{"formula": "Ti₃AuC", "sg": "Pm-3m, No. 221", "xc": "r²SCAN", "density of states at the Fermi level [per eV per atom]": 0.38}
{"formula": "BaPdPtGa", "sg": "R3m, No. 160", "xc": "r²SCAN", "density of states at the Fermi level [per eV per atom]": 0.44}